In4MgSc5 (Pmmm) by r2SCAN meta-GGA -> formation enthalpy -0.46 eV per atom
KGdPdO3 (C2/m) by r2SCAN meta-GGA -> formation enthalpy -2.17 eV per atom